Q: What does SevenNet-l3i5 (machine-learned potential) give for HfFeNiSi2 (hafnium iron nickel silicide) (space group Cccm)?
A: The cell volume V (20 atoms) is 273.0 Å³.

Task: estimate the DFT-PBEsol result for Co2ZrSi2 (cobalt zirconium silicide) (space group I4/mmm).
Answer: cell volume (10 atoms) 131.4 Å³

Q: What does HSE06+D3(BJ) give for ZrTiS6 (zirconium titanium sulfide) (space group P-1)?
A: The volume of the conventional unit cell is 297.0 Å³, the number of formula units Z is 2 and the volume per atom is 18.56 Å³.

Q: What does DFT-PBEsol give for PbFCl-type ZrOS?
A: The conventional cell volume (6 atoms) is 80.54 Å³.

Q: What does DFT-r2SCAN give for K2LiScBr6 (potassium lithium scandium bromide) (space group P4/mbm)?
A: The unit cell volume (20 atoms) is 606.5 Å³.

Task: estimate the DFT-r2SCAN result for Hf2VTa6C6 (hafnium vanadium tantalum carbide) (space group Immm).
Answer: cell volume V (Z = 2) 396.3 Å³

Q: What does DFT-r2SCAN give for Ca2GaAl2 intermetallic (space group C2/m)?
A: The cell volume is 482.4 Å³, the number of formula units Z is 4 and the volume per atom is 24.12 Å³.

Q: What does vdW-DF2 give for 1T-TiTe2 (space group P-3m1)?
A: The cell volume (Z = 1) is 93.85 Å³.

Q: What does SevenNet-l3i5 (machine-learned potential) give for MnFe2Sn intermetallic (space group P4/mmm) (remark: doubtful: it relaxed to a cell whose proportions differ from the given one's by over 8%)?
A: The conventional cell volume is 53.57 Å³ and the number of atoms in the cell is 4.

Q: What does PET-MAD-S 1.6 (machine-learned potential) give for CsTi2CP (space group P4mm)?
A: The volume of the unit cell is 122.0 Å³ and the number of atoms in the cell is 5.

Task: estimate the DFT-r2SCAN result for VNb2 intermetallic (space group I4/mmm).
Answer: cell volume 98.80 Å³, number of formula units Z 2 and volume per atom 16.47 Å³

Q: What does rMS-RPBEl give for Co2In3 intermetallic (space group P-3m1) (remark: doubtful)?
A: The unit cell volume (5 atoms) is 89.67 Å³.

Task: estimate the r2SCAN+rVV10 result for OsSbSe (space group Pbca).
Answer: conventional cell volume (24 atoms) 471.4 Å³ and volume per atom 19.64 Å³

Q: What does DFT-r2SCAN give for Bi2I4O13 (space group P2_12_12_1)?
A: The unit-cell volume is 1210 Å³ and the number of formula units Z is 4.

Q: What does PET-OMat-S (machine-learned potential) give for NbCu intermetallic (space group P2/m)?
A: The unit-cell volume is 90.72 Å³ and the number of atoms in the cell is 6.

Q: What does DFT-PBE give for LaMnGe3 (lanthanum manganese germanide) (space group P6_3/mmc)?
A: The volume of the conventional unit cell is 192.9 Å³, the number of formula units Z is 2 and the volume per atom is 19.29 Å³.

Task: estimate the DFT-r2SCAN result for BaCdZnO3 (space group C2/m).
Answer: unit cell volume 352.8 Å³, number of atoms in the cell 24 and volume per atom 14.70 Å³

Task: estimate the DFT-PBEsol result for Pt5Cu2Al7 intermetallic (space group Cmmm).
Answer: unit cell volume 389.9 Å³ and number of atoms in the cell 28

Task: estimate the DFT-r2SCAN result for NaBiSTe (space group R3m).
Answer: unit cell volume (hexagonal axes) 338.1 Å³ and number of formula units Z 3

Q: What does DFT (LDA) give for VTi3Si4 (space group Pm)?
A: The cell volume V (8 atoms) is 110.1 Å³.

Q: What does DFT-PBEsol give for LuPt2Si2 (lutetium platinum silicide) (space group C2/m)?
A: The conventional cell volume is 167.5 Å³, the number of atoms in the cell is 10 and the volume per atom is 16.75 Å³.

Task: estimate the PET-OMat-S (machine-learned potential) result for Ag5CuAu intermetallic (space group P2/m).
Answer: unit cell volume 237.9 Å³, number of formula units Z 2 and volume per atom 16.99 Å³

Q: What does r2SCAN+rVV10 give for GdCd4O(BO3)3 (space group Cm)?
A: The volume of the unit cell is 428.0 Å³ and the number of formula units Z is 2.

Q: What does bond-order (force field) give for Cd4ZnTe5 (space group Imm2)?
A: The volume of the conventional unit cell (20 atoms) is 652.1 Å³.

Q: What does MACE-MPA-0 (machine-learned potential) give for FeSi-type RuSi (space group P213)?
A: The volume of the unit cell is 105.3 Å³ and the number of formula units Z is 4.

Q: What does DFT (LDA) give for AuPS2 (space group Cm)?
A: The volume of the unit cell is 161.9 Å³ and the number of formula units Z is 2.

Q: What does r2SCAN+U give for MgFeTi(PO4)3 (space group R3c)?
A: The volume of the unit cell (hexagonal axes, Z = 6) is 1298 Å³.

Q: What does GFN1-xTB (tight binding) give for rhombohedral Bi2Se3 (space group R-3m)?
A: The cell volume (hexagonal axes) is 385.1 Å³, the number of formula units Z is 3 and the volume per atom is 25.67 Å³.

Task: estimate the rigid-ion Morse (force field) result for tetragonal SrZrO3 (space group I4/mcm).
Answer: unit cell volume 282.4 Å³ and number of formula units Z 4

Q: What does PET-OMAD-S (machine-learned potential) give for ZrTaGe2Si2 (space group C2/m)?
A: The conventional cell volume (Z = 2) is 194.1 Å³.

Q: What does DFT-PBEsol give for V4MoW3 (space group Fmmm)?
A: The conventional cell volume is 457.3 Å³, the number of atoms in the cell is 32 and the volume per atom is 14.29 Å³.

Task: estimate the DFT-HSE06 result for Hf6Zr3GeO20 (space group P-42m).
Answer: cell volume V (60 atoms) 655.2 Å³ and volume per atom 10.92 Å³